Crystal; Symmetry; Method; Result
Cu4GeS3SeSnTe4Zn2; Cm; PET-OMat-S (machine-learned potential); "cell volume V 782.7 Å³; number of formula units Z 2"
Al5CuNi2; Imm2; hybrid DFT (HSE06); unit cell volume (16 atoms) 212.9 Å³
Ba2Cu15Sr2; R-3m; DFT (PBE); "volume of the conventional unit cell (hexagonal axes) 1151 Å³; number of atoms in the cell 57"
cubic BAs; F-43m; PET-OMAD-S+D3(BJ) (machine-learned potential); unit cell volume (Z = 4) 106.5 Å³
Ba2ClP; Fd-3m; r²SCAN+rVV10; volume of the conventional unit cell (Z = 16) 2231 Å³
C5H8O3S2; P21/c; rVV10; "conventional cell volume 774.7 Å³; number of atoms in the cell 72"
Bi2Mg2Sr; P-3m1; r²SCAN+D3(BJ); "unit-cell volume 157.8 Å³; number of formula units Z 1; volume per atom 31.56 Å³"
AlB3Sb4; P-43m; DFT (r2SCAN); cell volume (8 atoms) 166.4 Å³
ordered Hf0.5Zr0.5Ge; R-3m; DFT (r2SCAN); "volume of the unit cell (hexagonal axes) 242.0 Å³; number of atoms in the cell 12; volume per atom 20.16 Å³"
K4CdP2; R-3m; SCAN+rVV10; unit cell volume (hexagonal axes, Z = 3) 739.3 Å³
Ag4Sn; C2/m; DFT (r2SCAN); "unit cell volume 184.7 Å³; number of formula units Z 2"
F4H2K3Sc; C2/m; DFT (r2SCAN); cell volume (Z = 2) 353.4 Å³